Simulation summary

| Formula | Symmetry | System | Theory | Remark | Result |
|---|---|---|---|---|---|
| LaFe$_{2}$SnO$_{6}$ | P1 | at 300 kelvin | r2SCAN+U | - | κ$_{ph}$ ∥ a 4.8 W m⁻¹ K⁻¹; b-axis lattice thermal conductivity 4.5 W m⁻¹ K⁻¹; phonon thermal conductivity parallel to c 4.1 W m⁻¹ K⁻¹ |
| In$_{8}$GaBi$_{2}$ | Immm | - | DFT (r2SCAN) | - | DOS(E$_{F}$) (with SOC) 0.44 per eV per atom |
| La$_{4}$Pt$_{3}$Si | Pmm2 | - | DFT (r2SCAN) | metallic, and in good metals electrons carry most of the heat | Pugh's ductility index (B/G) 4.18; compressional wave velocity 3.39 km/s; transverse sound velocity 1.44 km/s; average speed of sound 1.63 km/s; Debye temperature θ$_{D}$ 165 K; amorphous limit of the lattice thermal conductivity 0.40 W m⁻¹ K⁻¹ |
| SrSb$_{2}$ | Pnma | - | r2SCAN+rVV10 | - | average volume per atom 32 Å³/atom |
| Ta2VO6 | P42/mnm | - | DFT (r2SCAN) | - | crystal density 8.15 g/cm3; decomposition energy ΔE$_{d}$ (compound minus competing phases) -46 meV atom⁻¹; energy of cohesion 7.15 eV/atom |
| AgAl | P2$_{1}$/m | - | hybrid DFT (HSE06) | - | DOS within ~0.4 eV of E$_{F}$ 0.211 states/eV per atom |
| Ca3Ga2Sn4 | C2/m | - | DFT (r2SCAN) | - | ħω_p (intraband, unscreened) 3.18 eV; smallest eigenvalue of the unscreened plasma frequency tensor 2.33 eV; lowest-energy plasmon 12.79 eV; α$_{s}$ (opaque sample) 50 %; light transmittance τ$_{v}$ of a 10 nm layer 20 %; hyperbolic bandwidth 0.00 eV |
| BaPt2Sn | P63/mmc | - | DFT (r2SCAN) | - | E$_{form}$ -0.8 eV/atom |
| Li3VO4·6H2O | R3 | electrons | r2SCAN with spin–orbit coupling | The electrons are so heavy that they may hop rather than move in bands, which the calculation assumes | Seebeck coefficient at 600 K and a carrier concentration of 1e+18 cm⁻³ -825 μV K⁻¹; Seebeck coefficient at 600 K and a carrier concentration of 1e+19 cm⁻³ -626 μV K⁻¹; Seebeck coefficient at 600 K and a carrier concentration of 1e+20 cm⁻³ -427 μV K⁻¹; Seebeck coefficient at 600 K and a carrier concentration of 1e+21 cm⁻³ -225 μV K⁻¹ |
| CuC$_{10}$N$_{2}$H$_{6}$Br$_{6}$ | P$\bar{1}$ | - | r2SCAN+rVV10 | - | opposite-spin valence band edge below the VBM 0.52 eV; width of the fully spin-polarized energy window above the CBM 1.52 eV |
| AlSi$_{2}$C$_{2}$N(110) slab | Cmc2$_{1}$ | - | DFT (r2SCAN) | - | surface formation energy 2.5 J m⁻² |
| CuV$_{3}$O$_{8}$(001) slab | P$\bar{1}$ | a half layer of Cu termination above O | DFT (r2SCAN) | - | shift of the outer Cu atoms toward the vacuum, relative to the slab midplane -0.43 Å |